NaYMgMoO6 (P21) | a switching path (energies and Berry phases in r2SCAN) | ideal switching field: 33.6 MV/cm
WMoO6 (R3) | a switching path (energies and Berry phases in r2SCAN+U) | ideal switching field: 11.2 MV/cm